We ran PBE on trigonal Sc3TiVSi3 (space group P-31m) and found that its cell volume V is 272.3 Å³ and its number of atoms in the cell is 16.

We ran PET-OMat-S (machine-learned potential) on tetragonal Fe8Ni (space group I4/mmm) and found that its cell volume V (18 atoms) is 207.7 Å³.

We ran HSE06 on monoclinic Sr2Ca2Ga3GeN4 (space group Pm) and found that its cell volume V is 207.1 Å³ and its number of atoms in the cell is 12.

When ZrTaSi4 (space group C2/m) is calculated with r²SCAN, the cell volume V (Z = 4) is 378.2 Å³.

We ran r²SCAN on hexagonal ThFePb (space group P-62m) and found that its cell volume V is 210.5 Å³, its number of formula units Z is 3 and its volume per atom is 23.39 Å³.

We ran r2SCAN+rVV10 on trigonal BaRhH2 (space group P3121) and found that its cell volume V (Z = 3) is 175.8 Å³.

When CuAlTe2 (space group I-42d) is calculated with revPBE+D3(BJ), the cell volume V (16 atoms) is 426.0 Å³.

We ran PBE on tetragonal RuCu2Co2 (space group I4/mmm) and found that its cell volume V is 120.3 Å³, its number of atoms in the cell is 10 and its volume per atom is 12.03 Å³.